First-principles data

Within HSE06 multiphonon and radiative capture in SRH statistics, the Li–O pair in the 400 nm Ga<sub>18</sub>In<sub>18</sub>N<sub>36</sub> layer doped at 1×10¹⁷ cm⁻³ is found to have a log10 of the nonradiative SRH lifetime of -9.39 s.
Within HSE06 multiphonon and radiative capture in SRH statistics, mercury in a 400 nm thick film of Ga<sub>16</sub>In<sub>20</sub>N<sub>36</sub> with a doping level of 1×10^18 cm^-3 is found to have a log10 of the nonradiative SRH lifetime of -8.87 s.